Computed values

Q: What does HSE06 give for rhombohedral CaO4Pu (R-3m)?
A: The net moment is 0.33 μB/atom.